Computed values

PBE gives rhombohedral Nd₂Ti₃Mn₂Fe₁₂ [R-3m] a cell volume (hexagonal axes) of 832.8 Å³ and a number of atoms in the cell of 57.
r²SCAN predicts that orthorhombic Pd₅Bi [Cmme] has a unit-cell volume of 393.1 Å³ and a number of formula units Z of 4.
HSE06 predicts that rhombohedral LiAl₂IO₆ [R3] has a unit-cell volume (hexagonal axes) of 301.7 Å³ and a number of atoms in the cell of 30.
MACE-MPA-0 (machine-learned potential) predicts that hexagonal NiMn [P-6m2] has a volume of the unit cell of 21.94 Å³, a number of atoms in the cell of 2 and a volume per atom of 10.97 Å³.
r²SCAN+D3(BJ) gives orthorhombic Al₂HfO₅ [Cmcm] a unit-cell volume of 350.5 Å³ and a number of atoms in the cell of 32.
GFN1-xTB (tight binding) gives rhombohedral AgCu₈ [R-3] a volume of the conventional unit cell (hexagonal axes) of 391.8 Å³, a number of atoms in the cell of 27 and a volume per atom of 14.51 Å³.
r²SCAN predicts that orthorhombic LiEuAs [Pnma] has a cell volume V (Z = 4) of 262.8 Å³.
PBEsol predicts that orthorhombic Mn₂FeSi₃ [Cmmm] has a volume of the conventional unit cell (Z = 2) of 157.5 Å³.
MS1 predicts that GdGa3O6 [C2/m] has a unit-cell volume (20 atoms) of 252.8 Å³.
LDA predicts that LiAgH2 [Pmn21] has a unit cell volume of 76.99 Å³ and a number of formula units Z of 2.
r²SCAN predicts that tetragonal Tc₅Si₃ [I4/mcm] has a cell volume of 425.0 Å³ and a number of atoms in the cell of 32.
MACE-MPA-0 (machine-learned potential) predicts that orthorhombic W₂Pd₃Pt₃ [C222] has a unit cell volume (Z = 2) of 245.4 Å³.
r²SCAN+rVV10 predicts that tetragonal Sc₂NiGa [P4/mmm] has a cell volume of 67.87 Å³ and a number of atoms in the cell of 4.
r²SCAN gives VOsIrZn [R-3m] a conventional cell volume (hexagonal axes) of 323.8 Å³, a number of atoms in the cell of 24 and a volume per atom of 13.49 Å³.
PBE+D3(BJ) predicts that monoclinic As₄S₃Se₃ [Cm] has a unit-cell volume of 433.4 Å³, a number of formula units Z of 2 and a volume per atom of 21.67 Å³.
PBEsol predicts that monoclinic HgZn₄SeS₃Te [Pm] has a cell volume V of 450.9 Å³, a number of formula units Z of 2 and a volume per atom of 22.55 Å³.